Formula, Space group, Case, Method, Remark, Electronic specific-heat coefficient γ [mJ/(mol K²)]
Ni4Se, I-42m, lattice fixed to that of Pd4Se, PBEsol+DMFT, "doubtful: a control may not isolate what it is meant to, or may not be quite as described", 108.80
Pd3Co2In2, C2/m, "(100)-plane biaxial strain: +3%, cell clamped out of plane", PBEsol+DMFT, -, 95.41
Ba4IrRh3Sb4F4, I-42m, -, PBEsol+DMFT, -, 18.37
FeIr5, Cmmm, +2.4% uniaxial strain along [100], PBEsol+DMFT, -, 26.250